Task: estimate the r²SCAN result for La2ScAu3Ge4 (P-4m2).
Answer: PDOS(EF) of lanthanum 5d orbitals per eV per atom of La 0.40, PDOS(EF) of lanthanum 4f orbitals per eV per atom of La 0.042, PDOS(EF) of scandium 3d orbitals per eV per atom of Sc 0.28, PDOS(EF) of gold 5d orbitals per eV per atom of Au 0.078, PDOS(EF) of germanium 4s orbitals per eV per atom of Ge 0.027 and PDOS(EF) of germanium 4p orbitals per eV per atom of Ge 0.16

Q: What does HSE06 give for NaAl(PO4)F (C2/c)?
A: The theoretical bandgap energy is 7.8 eV.

Task: estimate the r2SCAN+SOC result for LaCuSe2 (P3m1).
Answer: ΔSO 0.14 eV, spin splitting ΔEVB 0.00 meV, α (VB spin splitting) 0.08 eV Å and spin-orbit-induced spin splitting in the conduction band 0.00 meV

Q: What does r2SCAN with HSE06 band edges give for O vacancy in LiScO2 (I41/amd) (remark: further charges may be stable)?
A: The trap level Et − Ev (+2/+1) is 3.24 eV, the trap depth Ec − Et (+2/+1) is 2.52 eV, the trap level Et − Ev (+1/0) is 4.28 eV and the trap depth Ec − Et (+1/0) is 1.47 eV.

Task: estimate the r²SCAN result for the (10-11) surface of AlB2-type VB2 (P6/mmm).
Answer: surface energy γ 2.1 J m⁻²

Task: estimate the HSE06+D3 result for carbon dioxide (R-3c) (external pressure of 1 GPa).
Answer: theoretical bandgap energy 8.5 eV

Q: What does r²SCAN give for Pb2Se3S (R-3m)?
A: The E_form is -0.1 eV per atom.

Task: estimate the G0W0 from r2SCAN (with r2SCAN's spin-orbit coupling added) result for InAlTe2 (P3m1).
Answer: theoretical lowest direct G₀W₀ quasiparticle gap including SOC 1.14 eV and theoretical Eg,dir − Eg (G0W0+SOC) 0.09 eV